Computed values

r2SCAN predicts that CaPtF6 (R-3) has a single-crystal elastic constant C15 of -7.5 GPa.
r2SCAN+rVV10 gives ordered Ga₀.₅Al₀.₅Sb (R3m, no. 160) a single-crystal elastic constant C11 of 107 GPa, a single-crystal elastic constant C12 of 34.5 GPa, a single-crystal elastic constant C13 of 28.3 GPa, a single-crystal elastic constant C33 of 113 GPa, a single-crystal elastic constant C44 of 29.6 GPa and a single-crystal elastic constant C14 of -8.9 GPa.